Calculated properties

We ran DFT (r2SCAN) on NpCeNa2N4 in P2/m and found that its energy above hull (E_hull) is 0.0 meV/atom, its E_coh is 4.82 eV/atom, its density ρ is 6.64 g/cm^3 and its spin-orbit-corrected formation energy per atom is -1.140 eV/atom.

We ran hybrid DFT (HSE06) on MnP3O9 (manganese(III) metaphosphate) in Cc and found that its size of the largest magnetic moment inside any manganese atomic sphere is 3.34 μB.

We ran r2SCAN with HSE06 band edges on a v(Ir) center in IrP2 (iridium diphosphide) in P21/c (remark: further charges may be stable) and found that its ZPL energy for hole capture by the -1 charge state is 0.86 eV, its lattice relaxation energy for hole capture by the -1 charge state is 0.13 eV, its average phonon energy ⟨ħω⟩ for hole trapping at a defect of charge -1 is 34 meV, its lower-bound Huang-Rhys factor for capture of a hole by the defect with charge -1 is 3.7, its ΔEb (classical, nonradiative hole capture, q = -1) is 1.08 eV and its luminescence peak if a centre of charge -1 captures a hole radiatively is 0.74 eV.

When SnMnO4 in I41md is calculated with r2SCAN+U, the electron occupation of the 2p subshell per oxygen atom is 5.0 and the occupied O 2p band center relative to the valence band maximum is -2.87 eV.

When ordered Sr0.75Ca0.25Te in Cmmm (600 K) is calculated with r2SCAN+rVV10, the phonon thermal conductivity (κph) is 3.4 W m-1 K-1, the isotopically pure lattice thermal conductivity is 3.4 W m-1 K-1, the lattice thermal conductivity at a grain size of 100 nm is 2.4 W m-1 K-1, the thermal diffusivity due to phonons is 2.9 mm²/s, the volumetric specific heat at constant volume is 1.15 MJ/(m³ K) and the anharmonic phonon linewidth as a percentage of phonon frequency (weighted by heat capacity) is 2.8.

We ran DFT (r2SCAN) on LaCN2Br in P21/m and found that its mean on-site interatomic force constant (IFC) for La is 129 N/m, its mean on-site interatomic force constant (IFC) for C is 860 N/m, its mean on-site interatomic force constant (IFC) for N is 480 N/m and its mean on-site interatomic force constant (IFC) for Br is 70 N/m.

We ran hybrid DFT (HSE06) on a (11-20) slab of Al3Cu2Ag3 in P3m1 (5.7 Å thick layer) (remark: doubtful) and found that its density of states N(E) averaged over approximately EF ± 0.2 eV is 0.213 states/eV per atom.

We ran r2SCAN+rVV10 on Sr3PN in Pm-3m and found that its total magnetic moment per atom is 0.00 μB/atom.

When a Na(K) center in NaKTe in Pnma is calculated with r2SCAN+rVV10 with HSE06 band edges, the zero-phonon line energy E_ZPL for capture of an electron by the defect with charge +1 is 2.72 eV, the relaxation energy for electron capture in charge state +1 is 0.40 eV, the ⟨ħω⟩ (e⁻ capture, initial q = +1) is 17 meV, the lower-bound Huang-Rhys factor for capture of an electron by the defect with charge +1 is 23.6, the classical barrier for nonradiative electron capture in the +1 charge state is 3.38 eV and the Eem (radiative e⁻ capture, initial charge +1) is 2.32 eV.

We ran r2SCAN+rVV10 on a (110) slab of ordered AgTe0.5S1.5 in Cmc21 (terminated by 2 S over Ag) and found that its E_surf is 0.18 J m⁻².

We ran DFT (r2SCAN) on Cu4LaP3 in P4/nmm and found that its ρλ along the worst axis is 39.4 ×10⁻¹⁶ Ω m².

When ZrCr2SbO8 in Cmmm is calculated with r2SCAN+U, the shear modulus G is 105 GPa, the Young modulus is 272 GPa, the Poisson coefficient is 0.29, the density ρ is 5.60 g/cm^3, the bulk modulus B is 216 GPa and the universal anisotropy index (5G_V/GR + KV/KR − 6) is 1.7.

We ran PET-OMat-S (machine-learned potential) on ReCoS4 in Cmmm and found that its enthalpy of formation is -0.17 eV/atom.

When a neutral Ni vacancy in ScNiP in Pnma (Ni-rich) is calculated with DFT (r2SCAN), the ΔEf is 1.07 eV.

When amorphous In22Ga9.2Sn7.3O61.5 is calculated with r2SCAN+rVV10 (remark: a learned potential made the glass), the specific heat capacity in the harmonic approximation at 500 K is 0.448 J/g·K and the specific heat capacity in the harmonic approximation at 600 K is 0.462 J/g·K.

When GaPdCaSr in Amm2 is calculated with DFT (r2SCAN), the energy width ΔE of the hyperbolic window is 0.00 eV and the mean ε2 over 800–2500 nm (interband only, no Drude term) is 25.

We ran r2SCAN+U on Cu3K2Ge5O14 in P-1 and found that its maximum local magnetic moment is 0.71 μB, its saturation magnetisation μ_0M_s is 0.00 T and its E(lowest non-FM order) − E(FM) is -2 meV per magnetic atom.

We ran r2SCAN+rVV10 on NaFr2SbCl6 in Fm-3m and found that its electric field gradient Vzz at Fr is 0.00 ×10²¹ V/m², its electric field gradient Vzz at Na is 0.00 ×10²¹ V/m², its electric field gradient Vzz at Sb is 0.00 ×10²¹ V/m², its electric field gradient Vzz at Cl is 10.3 ×10²¹ V/m², its EFG asymmetry parameter η at the Cl site is 0.00 and its magnitude of CQ(Cl) is 20.3 MHz.

When RhAgRb2F6 in Fm-3m is calculated with DFT (r2SCAN), the NN Rh–F separation is 1.99 Å, the NN Ag–F separation is 2.35 Å and the NN Rb–F separation is 3.07 Å.

We ran r2SCAN+U+rVV10 on VK2I5 in C2 and found that its enthalpy of formation is -1.05 eV/atom.

We ran r2SCAN shifted to the HSE06 gap on Sn4AuRb3 in Pmmn and found that its refractive index n along [100] at λ = 589 nm is 3.01, its RI at 589 nm (along b) is 3.50 and its refractive index along the c axis at 589 nm is 2.91.

When Cu2CaBa2 in P4/mbm is calculated with DFT (r2SCAN), the C_abs/V of a small sphere in water (400–700 nm) is 35 μm²/μm³ and the C_abs/V of a small sphere in water (700–1350 nm) is 6.6 μm²/μm³.

We ran hybrid DFT (HSE06) on Sn5PbTe6 in C2/m and found that its volume is 32.5 Å^3/atom.

When Be4CuO5 in P-4m2 is calculated with r2SCAN+U, the enthalpy of formation is -2.58 eV/atom.

When Mg3V2O8 (magnesium orthovanadate) in Cmce is calculated with DFT (r2SCAN), the dimensionless Fröhlich parameter α (holes) is 4.50, the large-polaron binding energy Ep (holes) is 389.1 meV, the phonon-renormalized hole mass (Fröhlich polaron) is 13.338 m₀, the high-frequency dielectric constant ε∞ used in the polaron model is 3.56 and the zero-frequency permittivity ε(0) used in polaron modelling is 9.0.

When In2SrSe2S2 in F222 (bands: hse06, direction: fastest, kelvin: 300, field: 100, length: 50) is calculated with ensemble Monte Carlo (on r2SCAN's valleys corrected by HSE06), the peak electron drift velocity is 1.09 10⁷ cm/s, the electric field to reach 90% of the maximum electron drift velocity is 63 kV/cm, the (v_peak − vd(2E_peak))/v_peak for electrons is 8 %, the electron drift velocity under an applied field of 100 kV/cm is 1.09 10⁷ cm/s, the average energy per electron in an electric field of 100 kV/cm is 0.189 eV and the average electron velocity over the first 50 nm at 100 kV/cm is 1.34 10⁷ cm/s.

When holes in the valence band of Zr2CaSrO6 in Cmmm is calculated with HSE06 + SOC, the Seebeck coefficient (1e+18 cm⁻³ doping, 900 K) is 827 μV/K, the Seebeck coefficient (1e+19 cm⁻³ doping, 900 K) is 629 μV/K, the Seebeck coefficient (1e+20 cm⁻³ doping, 900 K) is 432 μV/K and the Seebeck coefficient (1e+21 cm⁻³ doping, 900 K) is 248 μV/K.

When ZnCuMg14 in P-6m2 is calculated with DFT (r2SCAN), the ρλ along the worst axis is 14.2 ×10⁻¹⁶ Ω m².

When holes in the valence band of ScSr2SbO6 in P21/c is calculated with HSE06 + SOC, the Seebeck coefficient (1e+18 cm⁻³ doping, 600 K) is 814 μV/K, the Seebeck coefficient (1e+19 cm⁻³ doping, 600 K) is 616 μV/K, the Seebeck coefficient (1e+20 cm⁻³ doping, 600 K) is 418 μV/K and the Seebeck coefficient (1e+21 cm⁻³ doping, 600 K) is 222 μV/K.

We ran DFT (r2SCAN) on La2Rh2Al in Immm and found that its elastic modulus c44 is 11.5 GPa, its elastic modulus c55 is 10.8 GPa and its elastic modulus c66 is 20.3 GPa.

We ran r2SCAN+U on kagome-staircase manganese orthovanadate and found that its αV/3 at 1000 K is 9.7 ×10⁻⁶ K⁻¹.

When W2SeS3 in Pm is calculated with r2SCAN+rVV10, the bandgap pressure coefficient αP is -90.7 meV/GPa, the theoretical slope of Eg versus the natural logarithm of volume is 3.46 eV, the theoretical V(∂Eg^dir/∂V) is 0.51 eV and the bulk modulus B is 38.2 GPa.